{"formula": "In1 O3 V1", "sg": "R3c", "xc": "MACE-MPA-0 (machine-learned potential)", "cell volume V (hexagonal axes, Z = 6) [Å³]": 352.3}